Pm<sub>3</sub>Si<sub>5</sub> (space group Fdd2) / r²SCAN (remark: 4f moments left out) / net moment per formula unit 0.00 μB
Zn<sub>2</sub>BeTe<sub>3</sub> (space group P3<sub>1</sub>) / r²SCAN+rVV10 / net moment per formula unit 0.00 μB
Tl3CeF6 (thallium cerium fluoride) (space group P2_1/c) / r²SCAN+U / net moment per formula unit 1.0 μB
Lu2Ni2In (space group Cmmm) / r²SCAN / net moment per formula unit 0.00 μB
Ti<sub>2</sub>Au<sub>2</sub>N (space group P-3m1) / r²SCAN (remark: the magnetic order is undecided) / net moment per formula unit 0.23 μB
Ba3MgMo2O9 (space group C2) / r²SCAN+U / net moment per formula unit 0.00 μB
CrNi<sub>2</sub>Ga<sub>2</sub> (space group P4/nmm) / r²SCAN / net moment per formula unit 0.46 μB
Li<sub>2</sub>BaPt<sub>3</sub> (space group P6/mmm) / r²SCAN / net moment per formula unit 0.00 μB
LiCu<sub>2</sub>Sn (space group P6<sub>3</sub>/mmc) / r²SCAN / net moment per formula unit 0.00 μB
Ca2CoReO6 (space group P21/c) / r²SCAN / net moment per formula unit 2.0 μB
CsLi<sub>2</sub>Cl<sub>3</sub> (space group Pbcn) / r²SCAN+rVV10 / net moment per formula unit 0.00 μB
ellisite (Tl3AsS3) (space group R3m) / r²SCAN / net moment per formula unit 0.00 μB
CuFeSc<sub>2</sub>O<sub>6</sub> (space group Pbam) / r²SCAN+U / net moment per formula unit 0.00 μB
Sr3BiO6 (space group R-3) / r²SCAN / net moment per formula unit 1.0 μB
SnI2 (space group C2/m) / r²SCAN+rVV10 / net moment per formula unit 0.00 μB
BaTa3S7 (space group P-6) / GGA-PBEsol (remark: the magnetic order is undecided) / net moment per formula unit 0.00 μB
Sc<sub>2</sub>Fe<sub>3</sub>Au (space group R-3m) / r²SCAN / net moment per formula unit 5.93 μB
cubic lanthanum ferrite (space group Pm-3m) / MS-PBEl (remark: another spin order may be lower) / net moment per formula unit 3.55 μB
Ca2Au2O3 (space group P4/mmm) / r²SCAN / net moment per formula unit 0.00 μB
NaLaNiMoO<sub>6</sub> (space group R3) / r²SCAN+U / net moment per formula unit 0.00 μB
MnFeIn<sub>2</sub>O<sub>6</sub> (space group Pc) / r²SCAN+U / net moment per formula unit 4.0 μB
RbYO2 (space group P63/mmc) / r²SCAN / net moment per formula unit 0.00 μB
D024 HfPt<sub>3</sub> (space group P6<sub>3</sub>/mmc) / r²SCAN / net moment per formula unit 0.00 μB
Fe<sub>3</sub>Rh<sub>4</sub>Ga (space group P4<sub>2</sub>/mmc) / r²SCAN / net moment per formula unit 13.27 μB